First-principles data

InSbTe2 (space group No. 166) / r2SCAN+rVV10 / volume of the unit cell (hexagonal axes) 376.0 Å³ / number of formula units Z 3
SrInAlGe2 (space group No. 156) / PET-OMAD-S (machine-learned potential) / volume of the unit cell 122.1 Å³ / number of formula units Z 1 / volume per atom 24.42 Å³